Computed values

When Fe2Pt5Ni3 (space group P4/mmm) is calculated with DFT (PBEsol), the unit cell volume (10 atoms) is 130.8 Å³.
We ran PET-OMAD-S (machine-learned potential) on SnGe6C (space group R3m) and found that its conventional cell volume (hexagonal axes, 24 atoms) is 502.0 Å³ and its volume per atom is 20.92 Å³.
We ran hybrid DFT (HSE06) on CuMgHgInTe4 (space group I-4) and found that its unit cell volume (Z = 2) is 519.8 Å³.
We ran PET-MAD-S 1.6 (machine-learned potential) on YInF4 (space group C2/c) and found that its cell volume is 443.6 Å³ and its number of atoms in the cell is 24.